First-principles data

r2SCAN+rVV10 run on Fd-3m LiGa(100) on R-3m CuRhO2(01-12) finished: smallest cross-interface atomic separation = 1.78 Å, interface dipole barrier = -0.97 eV